DFT results

We ran r2SCAN with spin–orbit coupling on Au$_{2}$BaO$_{4}$ (No. 88) (remark: The holes are so heavy that they may hop rather than move in bands, which the calculation assumes) and found that its undoped conductivity over relaxation time (a, 900 K) is 0.00015 ×10¹⁸ per Ω m s and its undoped conductivity over relaxation time (c, 900 K) is 0.00027 ×10¹⁸ per Ω m s.
When MoIr$_{4}$Cr$_{3}$O$_{20}$ (No. 1) (double counting: following, bands: pbesol, kelvin: 600) is calculated with PBEsol+DMFT at 600 K, the magnetic ions' share of the states at the poorer edge of the gap by DMFT, taken as 0 if there is no gap or a wide band sets it is 0.00 %.
When the (C$_\text{O}$ + F$_\text{O}$) complex in β-Ga$_{2}$O$_{3}$ (No. 12) is calculated with HSE06, the metastable transition level above valence band (+2/+1) is 1.66 eV, the metastable transition level below conduction band (+2/+1) is 2.52 eV, the metastable transition level above valence band (+1/0) is 3.21 eV, the metastable transition level below conduction band (+1/0) is 0.97 eV, the metastable transition level above valence band (0/-1) is 3.06 eV and the metastable transition level below conduction band (0/-1) is 1.12 eV.
When Ru$_{3}$NiAs$_{8}$ (No. 10) is calculated with r2SCAN, the field gradient Vzz (Ni) is 2.50 ×10²¹ V/m², the field gradient's asymmetry (Ni) is 0.75, the quadrupole coupling size (Ni) is 9.78 MHz and the highest NQR line (Ni) is 5.33 MHz.
When NiV$_{2}$O$_{6}$·4H$_{2}$O (No. 15) is calculated with r2SCAN+U (remark: without LO-TO splitting), the highest zone-center phonon frequency is 3631 cm-1.
We ran LDA on TiSi2C3 (P3m1) and found that its hole mass (harmonic mean over directions) is 0.721 m_e.
We ran r2SCAN with spin–orbit coupling on AuCoV$_{4}$C$_{2}$ (No. 187) and found that its orbital moments (spins along a, Co) is 0.064 μB and its orbital moments (spins along [120], Co) is 0.064 μB.
We ran r2SCAN on Al$_{2}$Ni$_{2}$Sc (No. 129) (remark: elastically unstable) and found that its elastic constant (C11) is 113 GPa, its elastic constant (C12) is 144 GPa, its elastic constant (C13) is 107 GPa, its elastic constant (C33) is 165 GPa, its elastic constant (C44) is 49.9 GPa and its elastic constant (C66) is 75.9 GPa.
When Be$_{3}$ZnSe$_{4}$ (No. 215) is calculated with r2SCAN, the field gradient's asymmetry (Se) is 0.00.
We ran HSE06 on CuSrSbSe$_{3}$ (No. 11) and found that its electronic permittivity is 9.38, its refractive index is 3.06, its birefringence is 0.558, its reflectance below the gap is 0.258 and its electronic polarisability is 26.7 Å³ per formula unit.
When C$_{7}$H$_{7}$BrO (No. 4) is calculated with r2SCAN+rVV10, the quadrupole coupling size (Br) is 542 MHz and the highest NQR line (Br) is 272 MHz.
We ran HISS on a neutral B interstitial in Zr (Fm-3m) (27-atom cell) and found that its density of states within about 0.4 eV of the Fermi level is 1.032 states/eV per atom.
We ran r2SCAN on chalcopyrite CdGeP2 (I-42d) and found that its band edge's slope at 300 K (valence edge at a fixed lattice) is 0.06 meV/K, its band edge's zero point shift (valence edge at a fixed lattice) is 18 meV and its band edge's shift at 300 K (valence edge at a fixed lattice) is 29 meV.
We ran HSE06 on the (Ge$_\text{Ga}$ + Ge$_\text{Ga}$) complex in GaN (remark: shallow levels aren't counted) and found that its only stable charge is 2 e.
We ran PET-OMat-S (machine-learned potential) on Lu$_{4}$Te$_{3}$S$_{4}$ (No. 12) and found that its bulk modulus is 54 GPa.
When GaSc$_{4}$N$_{3}$ (No. 194) is calculated with r2SCAN, the elastic constant (C11) is 317 GPa, the elastic constant (C12) is 83.7 GPa, the elastic constant (C13) is 64.8 GPa, the elastic constant (C33) is 298 GPa and the elastic constant (C44) is 104 GPa.
When MgSO$_{4}$ (No. 63) is calculated with GW (G0W0 from r2SCAN), the computed least direct gap is 9.80 eV, the quasiparticle weight at valence top is 0.82 and the quasiparticle weight at conduction bottom is 0.87.
We ran r2SCAN on AgCu$_{3}$ (No. 47) and found that its elastic constant (C44) is 82.5 GPa, its elastic constant (C55) is 40.2 GPa and its elastic constant (C66) is 79.1 GPa.
We ran r2SCAN with HSE06 band edges on crystalline MoYN2 on amorphous HfO2 with 2 O/nm² between them (remark: a learned potential made the glass; doubtful) and found that its hole barrier is 4.101 eV.
When Sr7Sc6TiO18 (R-3) is calculated with r2SCAN, the shear modulus is 52 GPa and the Young's modulus is 137 GPa.
When Tl2TiO5 (Pnma) is calculated with r2SCAN, the net magnetic moment is 0.00 μB/atom.
When P-4m2 AlGaAs2(100) [zincblende (110)] on P-4m2 AlInP2(100) [zincblende (110)] is calculated with r2SCAN+rVV10, the work of separation is 2.13 J/m², the shortest distance across is 2.36 Å and the interface dipole is -0.10 eV.
We ran r2SCAN+DMFT at 600 K with a fixed double counting on NiPd3Au7 (Cm) (double counting: fixed, bands: r2scan, kelvin: 600) and found that its magnetic ions' share of the states at the poorer edge of the gap by DMFT, taken as 0 if there is no gap or a wide band sets it is 0.00 %.
We ran r2SCAN+U on CoAcSbO$_{6}$ (No. 5) and found that its largest spin moment within a sphere is 0.97 μB.
When the (021) surface plane of V$_{4}$KO$_{10}$ (No. 63) (top layer KO$_{2}$, then V and, on the other side, top layer O, then V) is calculated with r2SCAN, the mean surface energy is 0.68 J/m² and the mean tensile surface stress averaged over directions is 0.4 N/m.
When Al$_{6}$Ru$_{5}$ (No. 71) is calculated with PBEsol, the computed band gap is 0.00 eV.
When the Mn$_\text{Zn}$ defect in alpha-V$_{2}$Zn$_{2}$O$_{7}$ is calculated with r2SCAN with HSE06 band edges, the transition level above valence band (+2/+1) is 0.98 eV, the transition level below conduction band (+2/+1) is 3.05 eV, the transition level above valence band (+1/0) is 2.34 eV and the transition level below conduction band (+1/0) is 1.69 eV.
When the (20-1) surface of Cu2ZrTe2S (C2/m) (ending in TeS over Zr, from the bulk band edges) is calculated with HSE06, the surface electron affinity is 4.00 eV.
When In$_{2}$S$_{3}$ (No. 148) is calculated with r2SCAN, the mean Bader charge (In) is 1.46 e and the mean Bader charge (S) is -0.97 e.
We ran r2SCAN with HSE06 band edges on the Sb$_\text{Ge}$ defect in Al$_{2}$SrGeO$_{6}$ (No. 15) and found that its transition level above valence band (+1/0) is 2.82 eV, its transition level below conduction band (+1/0) is 2.80 eV, its transition level above valence band (0/-1) is 3.45 eV and its transition level below conduction band (0/-1) is 2.17 eV.
When BeScB$_{4}$ (No. 55) is calculated with r2SCAN, the interband ε2 (3 eV) is 10 and the interband ε2 (5 eV) is 9.4.
When a disordered solid solution of HgS$_{1-x}$Te$_{x}$ (x = 0.881) (No. 154) is calculated with r2SCAN+rVV10, the formation energy is -0.15 eV/atom.